First-principles data

LaSb(100)/BeTe(100) interface by r2SCAN+rVV10 => shortest distance across 2.39 Å, interface dipole -0.98 eV
Pnma Co2Si(101) on F-43m BAs(110) by r2SCAN+rVV10 => shortest distance across 1.82 Å, interface dipole 0.03 eV